{"compound": "glassy Hf16.67Si16.67O66.67 (at.%)", "system": "Gd on the Hf site, mean over sites", "method": "r2SCAN", "remark": "the same calculation in HSE06 failed its lab check; a learned potential made the glass", "ε(0/-1) − E_v [eV]": 0.48}
{"compound": "AgP2S6Sc", "space_group": "No. 163", "system": "H in an interstitial position", "method": "r2SCAN+rVV10 with HSE06 band edges", "ε(+1/-1) − E_v [eV]": 1.58, "E_c − ε(+1/-1) [eV]": 1.38}
{"compound": "gamma-BiB3O6", "space_group": "P21/c", "system": "interstitial O", "method": "r2SCAN with HSE06 band edges", "remark": "further charges may be stable", "ε(+1/0) − E_v [eV]": 0.98, "E_c − ε(+1/0) [eV]": 3.95, "ε(0/-2) − E_v [eV]": 2.92, "E_c − ε(0/-2) [eV]": 2.02}
{"compound": "IrSSi", "space_group": "No. 14", "system": "H in an interstitial position", "method": "DD-RSH-CAM", "remark": "further charges may be stable", "ε(+1/-1) − E_v [eV]": 1.11, "E_c − ε(+1/-1) [eV]": 0.51}